First-principles data

rhombohedral Mg-Rh compound MgRh5 [R32] | r²SCAN | unit cell volume (hexagonal axes, 18 atoms) 252.4 Å³
cubic cobalt tin germanide (Co4SnGe7) [P-43m] | PBEsol | unit cell volume 181.8 Å³ | number of formula units Z 1
orthorhombic palladium gallium silicide (Pd3Ga5Si) [Imm2] | r²SCAN | unit cell volume 305.1 Å³ | number of formula units Z 2 | volume per atom 16.95 Å³
hexagonal Fe-Zn-Al-Ga compound FeZn2Al3Ga3 [P-62m] | PBEsol | unit cell volume (Z = 1) 134.4 Å³
hexagonal cobalt molybdenum vanadium arsenide (Co2MoVAs4) [P-6m2] | PW91 | unit cell volume 121.3 Å³ | number of atoms in the cell 8
rhombohedral Zn2KBO3Cl2 [R32] | r²SCAN | unit cell volume (hexagonal axes, Z = 3) 559.5 Å³
tetragonal Cu3Ba2YO6 [P4/mmm] | MACE-MPA-0 (machine-learned potential) | unit cell volume (Z = 1) 185.0 Å³ | volume per atom 15.42 Å³
trigonal hafnium tin sulfide (HfSnS4) [P-3m1] | PET-OMAD-S+D3(BJ) (machine-learned potential) | unit cell volume 124.2 Å³ | number of atoms in the cell 6
rhombohedral sodium tantalum niobium oxide (Na2TaNbO6) [R3] | r²SCAN | unit cell volume (hexagonal axes) 384.3 Å³ | number of formula units Z 3
Al2Si2O7 [P-31m] | r²SCAN | unit cell volume (Z = 1) 122.8 Å³
cubic Lu-Pt-Zn compound LuPt2Zn [Fm-3m] | r²SCAN | unit cell volume 272.8 Å³ | number of formula units Z 4
trigonal copper cadmium manganese fluoride (CuCdMnF6) [P-31c] | PBE+U | unit cell volume (18 atoms) 247.5 Å³
TiSiO4 [Pmmm] | MACE-MPA-0+D3(BJ) (machine-learned potential) | unit cell volume (12 atoms) 110.6 Å³
triclinic beryllium cadmium mercury telluride (BeCd2Hg2Te5) [P1] | PBEsol | unit cell volume 313.1 Å³ | number of formula units Z 1 | volume per atom 31.31 Å³
cubic Mn2NF3 [F-43m] | r2SCAN+U+rVV10 | unit cell volume (Z = 8) 707.0 Å³ | volume per atom 14.73 Å³
tetragonal cesium rhodium antimonide (CsRh2Sb2) [I4/mmm] | r²SCAN | unit cell volume 280.8 Å³ | number of formula units Z 2
tetragonal Ti-Ru-Au compound Ti3Ru2Au [P4/mmm] | r²SCAN | unit cell volume 92.14 Å³ | number of formula units Z 1
monoclinic sodium titanium vanadium oxide (NaTi2V3O8) [Cm] | PBE+U | unit cell volume (28 atoms) 329.3 Å³
tetragonal Ga4Ni8Ti2ScZr [I4/mmm] | PBEsol | unit cell volume (32 atoms) 412.4 Å³
rhombohedral CaB2GeO6 [R-3] | HSE06 | unit cell volume (hexagonal axes, Z = 3) 300.9 Å³
hexagonal Ca-Mg-Sc compound CaMg6Sc [P-6m2] | PET-OMat-S (machine-learned potential) | unit cell volume (8 atoms) 196.9 Å³
orthorhombic Au-Cu compound AuCu [Pmmn] | EAM (force field) (remark: doubtful: it relaxed to a cell whose proportions differ from the given one's by over 8%) | unit cell volume (4 atoms) 55.87 Å³
rhombohedral In2NAs [R3m] | PET-OMat-S (machine-learned potential) | unit cell volume (hexagonal axes, Z = 3) 267.7 Å³
hexagonal Pd-Cu-In compound Pd2CuIn [P-6m2] | r2SCAN+D3(BJ) | unit cell volume (4 atoms) 62.50 Å³ | volume per atom 15.62 Å³